Computed values

With AMSET without the carriers' screening of phonons (r2SCAN's bands fitted to HSE06's, with spin-orbit coupling), we obtain for cadmium telluride (CdTe2) (Pnnm) (temperature: 600, bands: hse06, carriers: holes, doping: 19) a Seebeck coefficient with 10¹⁹ holes per cm³ at 600 K by AMSET of 423 μV/K.

Calculations on ordered Ba0.75Ca0.25S (P4/mmm) with HSE06 yield a volume of 31 Å³ per atom.

Calculations on the (001) facet of radium cobalt oxide (Ra2CoO3) (Immm) (spin-restricted) with r2SCAN+rVV10 yield a surface energy of 0.5 J/m².

Calculations on mobile electrons in LaAgOTe (P4/nmm) with r2SCAN + SOC yield a highest power factor over relaxation time (300 K) of 23 ×10¹⁰ W/(m K² s), a highest power factor over relaxation time (600 K) of 55 ×10¹⁰ W/(m K² s) and a highest power factor over relaxation time (900 K) of 70 ×10¹⁰ W/(m K² s).